- BaHSCl (P63mc): r2SCAN+rVV10 cell volume V (8 atoms) 197.5 Å³
- MgAl3GeN5 (P-42_1m): r2SCAN cell volume V 436.4 Å³, number of formula units Z 4
- SrCuNiP2 (I-4m2): rSCAN cell volume V (10 atoms) 158.2 Å³
- ScIn2Br5 (C2/c): r2SCAN+rVV10 cell volume V 975.4 Å³, number of formula units Z 4, volume per atom 30.48 Å³